Compound & Method & Work of separation [J m-2] & Smallest cross-interface atomic separation [Å] & Interface dipole potential [eV] \\
\hline
cubic SrF2(110) deposited on tetragonal BaSrTi2O6(100) [perovskite (110)] & r2SCAN+rVV10 & 0.760 & 2.42 & -1.42 \\